First-principles data

- CuAlS2 (P-4m2): r2SCAN meta-GGA D_calc 3.50 g cm⁻³, energy relative to competing phases 13 meV per atom [observed: CuAlS2 (chalcopyrite, I-42d): density 3.47 g/cm³]
- amorphous In0.17Te0.83: r2SCAN+rVV10 (remark: a learned potential made the glass) material density 5.765 g cm⁻³, elastic modulus 22.110 GPa, ⟨CN⟩ 2.805, mean bond length 2.871 Å, energy of formation -0.069 eV atom⁻¹
- ZrTa3N6 (P21/m): r2SCAN meta-GGA D_calc 11.63 g cm⁻³, energy relative to competing phases 46 meV per atom, cohesive energy E_c 7.17 eV atom⁻¹, N(E_F) 0.13 per eV per atom
- Mg2ZnO3 (P-3m1): r2SCAN meta-GGA D_calc 4.77 g cm⁻³, energy relative to competing phases 33 meV per atom, cohesive energy E_c 4.73 eV atom⁻¹
- Si15CS32 (I-4): B3LYP D_calc 2.15 g cm⁻³, energy relative to competing phases 119 meV per atom
- lautite (CuAsS): r2SCAN meta-GGA D_calc 4.90 g cm⁻³, energy relative to competing phases -12 meV per atom, cohesive energy E_c 3.48 eV atom⁻¹, N(E_F) 0.02 per eV per atom [observed: CuAsS (lautite, Pna21): density 4.818 g/cm³ (calculated from X-ray cell)]
- PrCo2In (Pmma): r2SCAN meta-GGA D_calc 7.88 g cm⁻³
- Cu3Mn3Te2O16 (Cm): r2SCAN+U D_calc 5.40 g cm⁻³
- SnAsTe3 (R3m): r2SCAN meta-GGA D_calc 6.18 g cm⁻³, energy relative to competing phases 34 meV per atom, cohesive energy E_c 2.66 eV atom⁻¹, N(E_F) 0.48 per eV per atom
- YMgSi (P63/mmc): r2SCAN meta-GGA D_calc 3.59 g cm⁻³, energy relative to competing phases 169 meV per atom, cohesive energy E_c 3.99 eV atom⁻¹, N(E_F) 0.21 per eV per atom
- WNiPd (Pmmn): r2SCAN meta-GGA D_calc 14.30 g cm⁻³, cohesive energy E_c 5.58 eV atom⁻¹, N(E_F) 0.59 per eV per atom
- HfReIr2Co2Al2 (P-4m2): DFT (PBEsol) D_calc 13.89 g cm⁻³, mean nearest-neighbour (NN) spacing 2.609 Å, unit-cell edge length a 3.957 Å, lattice constant c 7.031 Å, mean bond length between the Re site and its 8 nearest neighbours 2.583 Å
- Ge5Te6 (R-3m): r2SCAN+D4 D_calc 6.17 g cm⁻³, energy relative to competing phases 29 meV per atom, N(E_F) 0.53 per eV per atom
- BaCrN3 (Cmcm): r2SCAN meta-GGA D_calc 5.05 g cm⁻³
- amorphous Ta0.51Nb0.49O2.5: r2SCAN+rVV10 (remark: a learned potential made the glass) material density 5.704 g cm⁻³, elastic modulus 80.371 GPa, avg. CN of cations 5.685, mean bond length 1.959 Å, energy of formation -2.925 eV atom⁻¹
- ZnCN2 (R-3m): r2SCAN+rVV10 D_calc 4.18 g cm⁻³, energy relative to competing phases 28 meV per atom, cohesive energy E_c 4.87 eV atom⁻¹
- La3Rh2Au2Ge4 (Immm): r2SCAN meta-GGA D_calc 9.21 g cm⁻³
- Sr2PtO4 (I41/acd): r2SCAN meta-GGA D_calc 7.34 g cm⁻³, energy relative to competing phases 12 meV per atom, cohesive energy E_c 5.06 eV atom⁻¹
- KHf2TiN4 (Pm): DFT (PBEsol) D_calc 8.38 g cm⁻³, energy relative to competing phases 83 meV per atom, N(E_F) 0.21 per eV per atom
- Ba5PdP (P21/m): r2SCAN+rVV10 D_calc 4.15 g cm⁻³
- Zr6CN2 (P-31m): r2SCAN meta-GGA D_calc 6.50 g cm⁻³
- Y12Co6Ge (Im-3): r2SCAN meta-GGA D_calc 5.50 g cm⁻³, energy relative to competing phases 42 meV per atom, cohesive energy E_c 4.46 eV atom⁻¹, N(E_F) 0.50 per eV per atom
- Nb4P3N (Pmm2): r2SCAN+rVV10 D_calc 6.79 g cm⁻³, energy relative to competing phases 179 meV per atom, cohesive energy E_c 6.33 eV atom⁻¹, N(E_F) 0.08 per eV per atom
- amorphous Ge0.39P0.05Te0.56: r2SCAN+rVV10 (remark: a learned potential made the glass) material density 5.39 g cm⁻³